{"formula": "titanium ruthenium phosphide (TiRuP)", "sg": "P-62m, No. 189", "xc": "PBE", "magnetic moment per formula unit [μB]": 0.00}